CaAuP (space group P6_3/mmc, #194)
functional: SevenNet-l3i5 (machine-learned potential)
unit cell volume: 128.1 Å³
number of formula units Z: 2

ScInTe3 (space group P3m1, #156)
functional: r2SCAN+D3(BJ)
unit cell volume: 173.3 Å³
number of atoms in the cell: 5

TiNbMn4SnSb (space group P4/mmm, #123)
functional: r2SCAN
unit cell volume (8 atoms): 130.7 Å³

BiInAsSb (space group R3m, #160)
functional: PET-OMat-S (machine-learned potential)
unit cell volume (hexagonal axes, 12 atoms): 340.9 Å³